1. Ag$_2$MgInF$_7$ (No. 74), hole transport: HSE06+SOC (remark: The holes are so heavy that they may hop rather than move in bands, which the calculation assumes) peak τ-scaled power factor σS²/τ at 300 K 3.6 ×10¹⁰ W/(m K² s), peak τ-scaled power factor σS²/τ at 600 K 3.5 ×10¹⁰ W/(m K² s), peak τ-scaled power factor σS²/τ at 900 K 3.7 ×10¹⁰ W/(m K² s)
2. CsCuO (No. 63), n-type carriers: HSE06+SOC peak τ-scaled power factor σS²/τ at 300 K 13 ×10¹⁰ W/(m K² s), peak τ-scaled power factor σS²/τ at 600 K 29 ×10¹⁰ W/(m K² s), peak τ-scaled power factor σS²/τ at 900 K 45 ×10¹⁰ W/(m K² s)
3. Ca4SbPO (I4mm), holes: HSE06+SOC peak τ-scaled power factor σS²/τ at 300 K 5.8 ×10¹⁰ W/(m K² s), peak τ-scaled power factor σS²/τ at 600 K 21 ×10¹⁰ W/(m K² s), peak τ-scaled power factor σS²/τ at 900 K 39 ×10¹⁰ W/(m K² s)
4. Sr2CdUO6 (P21/c), holes: r2SCAN+SOC peak τ-scaled power factor σS²/τ at 300 K 19 ×10¹⁰ W/(m K² s), peak τ-scaled power factor σS²/τ at 600 K 35 ×10¹⁰ W/(m K² s), peak τ-scaled power factor σS²/τ at 900 K 39 ×10¹⁰ W/(m K² s)
5. Zr$_2$TiNi$_4$Sb$_4$ (No. 121), hole transport: HSE06+SOC peak τ-scaled power factor σS²/τ at 300 K 9.2 ×10¹⁰ W/(m K² s), peak τ-scaled power factor σS²/τ at 600 K 28 ×10¹⁰ W/(m K² s), peak τ-scaled power factor σS²/τ at 900 K 48 ×10¹⁰ W/(m K² s)
6. SrTe$_2$ (No. 140), n-type carriers: r2SCAN+SOC (remark: The undoped crystal's own electrons and holes change the coefficient by 10 μV/K or more up to 10¹⁸ per cm³ at 600 K and up to 10¹⁹ at 900 K, and the second set's often at heavier doping and lower temperature too. Those values hang on the gap, and on giving electrons and holes the same relaxation time. r2SCAN usually makes a gap too narrow. HSE06 gives these bands a gap of 0.84 eV) maximum PF/τ at 300 K with a Seebeck coefficient of at least 100 μV/K in magnitude 49 ×10¹⁰ W/(m K² s)
7. Cu2HgSnTe4 (I-42m, tetragonal), p-type carriers: HSE06+SOC maximum PF/τ at 300 K with a Seebeck coefficient of at least 100 μV/K in magnitude 4.8 ×10¹⁰ W/(m K² s), maximum PF/τ at 600 K with a Seebeck coefficient of at least 100 μV/K in magnitude 14 ×10¹⁰ W/(m K² s), maximum PF/τ at 900 K with a Seebeck coefficient of at least 100 μV/K in magnitude 30 ×10¹⁰ W/(m K² s)
8. Sc(H$_2$PO$_4$)$_3$ (scandium dihydrogen phosphate) (No. 161), n-type carriers: r2SCAN+SOC (remark: The electrons are so heavy that they may hop rather than move in bands, which the calculation assumes) peak τ-scaled power factor σS²/τ at 300 K 8.8 ×10¹⁰ W/(m K² s), peak τ-scaled power factor σS²/τ at 600 K 7.7 ×10¹⁰ W/(m K² s), peak τ-scaled power factor σS²/τ at 900 K 7.2 ×10¹⁰ W/(m K² s)
9. La2CuS4 (P21/c), holes: r2SCAN+SOC peak τ-scaled power factor σS²/τ at 300 K 6.8 ×10¹⁰ W/(m K² s), peak τ-scaled power factor σS²/τ at 600 K 9.7 ×10¹⁰ W/(m K² s), peak τ-scaled power factor σS²/τ at 900 K 11 ×10¹⁰ W/(m K² s)
10. ordered In$_{0.5}$Ga$_{0.5}$O (No. 166), n-type carriers: r2SCAN+SOC (remark: The undoped crystal's own electrons and holes change the coefficient by 10 μV/K or more up to 10²⁰ per cm³ at 300 K, up to 10²⁰ at 600 K and up to 10²⁰ at 900 K, and the second set's often at heavier doping and lower temperature too. Those values, of which some even have their sign reversed, hang on the overlap, and on giving electrons and holes the same relaxation time. r2SCAN can close a real gap. HSE06 gives these bands a gap of 0.05 eV) peak τ-scaled power factor σS²/τ at 300 K 15 ×10¹⁰ W/(m K² s), peak τ-scaled power factor σS²/τ at 600 K 53 ×10¹⁰ W/(m K² s), peak τ-scaled power factor σS²/τ at 900 K 100 ×10¹⁰ W/(m K² s)
11. zinc-blende cadmium sulphide (No. 216), hole transport: r2SCAN+SOC peak τ-scaled power factor σS²/τ at 300 K 17 ×10¹⁰ W/(m K² s), peak τ-scaled power factor σS²/τ at 600 K 48 ×10¹⁰ W/(m K² s), peak τ-scaled power factor σS²/τ at 900 K 85 ×10¹⁰ W/(m K² s)
12. HgTiO$_3$ (mercury titanate) (No. 167), hole transport: r2SCAN+SOC maximum PF/τ at 300 K with a Seebeck coefficient of at least 100 μV/K in magnitude 9.8 ×10¹⁰ W/(m K² s)
13. NaBr·2H2O (P21/c), electrons: HSE06+SOC peak τ-scaled power factor σS²/τ at 300 K 2.7 ×10¹⁰ W/(m K² s), peak τ-scaled power factor σS²/τ at 600 K 7.5 ×10¹⁰ W/(m K² s), peak τ-scaled power factor σS²/τ at 900 K 14 ×10¹⁰ W/(m K² s)
14. Ca4YO(BO3)3 (Cm), holes: r2SCAN+SOC peak τ-scaled power factor σS²/τ at 300 K 8.8 ×10¹⁰ W/(m K² s), peak τ-scaled power factor σS²/τ at 600 K 9.5 ×10¹⁰ W/(m K² s), peak τ-scaled power factor σS²/τ at 900 K 9.0 ×10¹⁰ W/(m K² s)
15. BaY$_2$Si$_2$O$_7$F$_2$ (No. 2), n-type carriers: HSE06+SOC peak τ-scaled power factor σS²/τ at 300 K 2.9 ×10¹⁰ W/(m K² s), peak τ-scaled power factor σS²/τ at 600 K 6.6 ×10¹⁰ W/(m K² s), peak τ-scaled power factor σS²/τ at 900 K 11 ×10¹⁰ W/(m K² s)
16. TiSnF$_6$ (No. 15), n-type carriers: r2SCAN+SOC (remark: The electrons are so heavy that they may hop rather than move in bands, which the calculation assumes) peak τ-scaled power factor σS²/τ at 300 K 3.4 ×10¹⁰ W/(m K² s), peak τ-scaled power factor σS²/τ at 600 K 3.2 ×10¹⁰ W/(m K² s)
17. DyAgTe$_2$ (No. 113), n-type carriers: r2SCAN+SOC (remark: The undoped crystal's own electrons and holes change the coefficient by 10 μV/K or more up to 10¹⁸ per cm³ at 900 K, and the second set's often at heavier doping and lower temperature too. Those values hang on the gap, and on giving electrons and holes the same relaxation time. r2SCAN usually makes a gap too narrow. In the DFT code and without spin-orbit coupling, HSE06 gives these bands a gap of 1.42 eV) peak τ-scaled power factor σS²/τ at 300 K 9.3 ×10¹⁰ W/(m K² s), peak τ-scaled power factor σS²/τ at 600 K 35 ×10¹⁰ W/(m K² s), peak τ-scaled power factor σS²/τ at 900 K 65 ×10¹⁰ W/(m K² s)
18. ordered MgSe$_{0.2}$S$_{0.8}$ (No. 139), n-type carriers: r2SCAN+SOC peak τ-scaled power factor σS²/τ at 300 K 7.2 ×10¹⁰ W/(m K² s), peak τ-scaled power factor σS²/τ at 900 K 35 ×10¹⁰ W/(m K² s)
19. Ca5GeSe6 (C2/m), electrons: HSE06+SOC peak τ-scaled power factor σS²/τ at 300 K 11 ×10¹⁰ W/(m K² s), peak τ-scaled power factor σS²/τ at 600 K 30 ×10¹⁰ W/(m K² s), peak τ-scaled power factor σS²/τ at 900 K 50 ×10¹⁰ W/(m K² s)
20. BaBi$_2$Se$_4$ (No. 63), hole transport: r2SCAN+SOC (remark: The undoped crystal's own electrons and holes change the coefficient by 10 μV/K or more up to 10¹⁹ per cm³ at 600 K and up to 10²⁰ at 900 K, and the second set's often at heavier doping and lower temperature too. Those values, of which some even have their sign reversed, hang on the gap, and on giving electrons and holes the same relaxation time. r2SCAN usually makes a gap too narrow. HSE06 gives these bands a gap of 0.38 eV) peak τ-scaled power factor σS²/τ at 300 K 18 ×10¹⁰ W/(m K² s), peak τ-scaled power factor σS²/τ at 600 K 30 ×10¹⁰ W/(m K² s), peak τ-scaled power factor σS²/τ at 900 K 36 ×10¹⁰ W/(m K² s)
21. Ba$_2$SrB$_6$O$_{12}$ (No. 167), hole transport: HSE06+SOC peak τ-scaled power factor σS²/τ at 300 K 15 ×10¹⁰ W/(m K² s), peak τ-scaled power factor σS²/τ at 600 K 17 ×10¹⁰ W/(m K² s), peak τ-scaled power factor σS²/τ at 900 K 16 ×10¹⁰ W/(m K² s)
22. chalcopyrite-type LiPN$_2$, n-type carriers: r2SCAN+SOC peak τ-scaled power factor σS²/τ at 300 K 2.8 ×10¹⁰ W/(m K² s), peak τ-scaled power factor σS²/τ at 600 K 8.0 ×10¹⁰ W/(m K² s), peak τ-scaled power factor σS²/τ at 900 K 14 ×10¹⁰ W/(m K² s)
23. pyrochlore yttrium dititanate, hole transport: HSE06+SOC peak τ-scaled power factor σS²/τ at 300 K 36 ×10¹⁰ W/(m K² s), peak τ-scaled power factor σS²/τ at 600 K 59 ×10¹⁰ W/(m K² s), peak τ-scaled power factor σS²/τ at 900 K 61 ×10¹⁰ W/(m K² s)
24. wollastonite (calcium metasilicate) (No. 2), hole transport: r2SCAN+SOC (remark: The holes are so heavy that they may hop rather than move in bands, which the calculation assumes) peak τ-scaled power factor σS²/τ at 300 K 4.4 ×10¹⁰ W/(m K² s), peak τ-scaled power factor σS²/τ at 600 K 5.9 ×10¹⁰ W/(m K² s), peak τ-scaled power factor σS²/τ at 900 K 6.7 ×10¹⁰ W/(m K² s)